First-principles data

Sn3Ga2InAg2 [C222, #21] | HSEsol (remark: doubtful: it relaxed to a cell whose proportions differ from the given one's by over 8%) | unit-cell volume: 345.8 Å³ | number of formula units Z: 2
MgPb2SnS4 [C2/m] | r2SCAN | unit cell volume: 383.7 Å³ | number of atoms in the cell: 16